Computed values

crystal; symmetry; theory; remark; result
CaZr4Zn5; P4/mmm, tetragonal; DFT-r2SCAN; -; "volume of the conventional unit cell 192.8 Å³; number of atoms in the cell 10"
CdHgZn2S4; Cm; Stillinger-Weber (force field); -; "volume of the conventional unit cell 355.9 Å³; number of atoms in the cell 16; volume per atom 22.24 Å³"
β-Nb2N; -; DFT-PBEsol; -; "volume of the conventional unit cell (Z = 3) 118.5 Å³; volume per atom 13.17 Å³"
Ba2MnF7; P21/c, monoclinic; r²SCAN+U; -; "volume of the conventional unit cell 702.4 Å³; number of atoms in the cell 40"
Ni9Ga2Ge; P-3m1, trigonal; DFT-PBEsol; -; volume of the conventional unit cell (Z = 1) 131.7 Å³
IrRuCuAl; F-43m, cubic; N12; -; volume of the conventional unit cell (Z = 4) 208.3 Å³
TiMnIrSn; F-43m, cubic; DFT-PBEsol; -; "volume of the conventional unit cell 233.8 Å³; number of atoms in the cell 16"
Cs2TaNbO6; P4/mmm, tetragonal; DFT-PBE; -; "volume of the conventional unit cell (10 atoms) 141.9 Å³; volume per atom 14.19 Å³"
Mg2Pb5S5Se2; Cm; PET-MAD-S 1.6 (machine-learned potential); -; volume of the conventional unit cell (Z = 2) 698.9 Å³
Ta2PtNiCu2Al2; P-4m2, tetragonal; rVV10; -; "volume of the conventional unit cell 118.4 Å³; number of formula units Z 1; volume per atom 14.80 Å³"
SrCoO6At; P312; DFT-r2SCAN; -; volume of the conventional unit cell (9 atoms) 125.3 Å³
Sr2BiNbO6; P4/mmm, tetragonal; SevenNet-l3i5 (machine-learned potential); -; "volume of the conventional unit cell 156.2 Å³; number of atoms in the cell 10; volume per atom 15.62 Å³"
Ca2PdPt2Be; C2/m, monoclinic; DFT-PBEsol; -; "volume of the conventional unit cell 202.7 Å³; number of atoms in the cell 12"
Mn7F16; C2/m, monoclinic; r²SCAN+U; -; "volume of the conventional unit cell 610.4 Å³; number of atoms in the cell 46"
TiPtSi; F-43m, cubic; PET-OMat-S (machine-learned potential); -; "volume of the conventional unit cell 204.9 Å³; number of formula units Z 4"
VCuGa2; P4/mmm; DFT-r2SCAN; -; "volume of the conventional unit cell (4 atoms) 53.34 Å³; volume per atom 13.34 Å³"
Ba2AgSb; R3m, rhombohedral; DFT (LDA); -; "volume of the conventional unit cell (hexagonal axes) 473.7 Å³; number of atoms in the cell 12"
Y2CuS2Te2O14; P-1, triclinic; DFT-PBEsol; -; volume of the conventional unit cell (21 atoms) 273.3 Å³
Ni2GeSi; Pmc21; DFT-r2SCAN; -; "volume of the conventional unit cell 100.7 Å³; number of formula units Z 2; volume per atom 12.59 Å³"
LiCrO3F; C2/m, monoclinic; DFT-r2SCAN; -; "volume of the conventional unit cell (24 atoms) 327.4 Å³; volume per atom 13.64 Å³"
Ba2Cu6In; P-3m1; DFT-HSE06; -; "volume of the conventional unit cell (9 atoms) 191.0 Å³; volume per atom 21.22 Å³"
cubic SrTiO3; Pm-3m; PW91; -; volume of the conventional unit cell (Z = 1) 61.07 Å³
In4AlPBi4; Imm2, orthorhombic; DFT-PBEsol; -; volume of the conventional unit cell (Z = 2) 671.8 Å³
Sn3SiS4Se4; P2/m, monoclinic; r²SCAN+D3(BJ); -; "volume of the conventional unit cell 284.5 Å³; number of atoms in the cell 12; volume per atom 23.71 Å³"
Ce3GaO; Pm-3m; DFT-HSE06; doubtful; "volume of the conventional unit cell 119.9 Å³; number of atoms in the cell 5"
Nb2CoB2; Immm, orthorhombic; DFT-r2SCAN; -; "volume of the conventional unit cell (Z = 2) 110.7 Å³; volume per atom 11.07 Å³"
WTaN2; P3m1, trigonal; HISS+SOC; -; "volume of the conventional unit cell 48.75 Å³; number of atoms in the cell 4"
Hf6Sn2Ge; P-62m, hexagonal; DFT-r2SCAN; -; volume of the conventional unit cell (9 atoms) 190.1 Å³
Ti2ZnB2; Cmmm, orthorhombic; DFT-PBEsol; -; volume of the conventional unit cell (Z = 2) 109.2 Å³
Nb2VAl; Fm-3m, cubic; r²SCAN+rVV10; -; volume of the conventional unit cell (Z = 4) 260.0 Å³
LiYbSi2O6; C2/c, monoclinic; DFT-r2SCAN; -; volume of the conventional unit cell (40 atoms) 471.6 Å³
BaEr2NiO5; Immm, orthorhombic; r²SCAN+U; -; "volume of the conventional unit cell 240.5 Å³; number of formula units Z 2"